| Compound | Space group | Functional | Result |
|---|---|---|---|
| barium lanthanum selenide (BaLa₄Se₅) | C2/m, no. 12 | r2SCAN+rVV10 | volume of the conventional unit cell (Z = 2) 586.6 Å³ |
| AgInGe₂O₆ | C2/c, no. 15 | HSE06 | volume of the conventional unit cell 521.2 Å³; number of formula units Z 4; volume per atom 13.03 Å³ |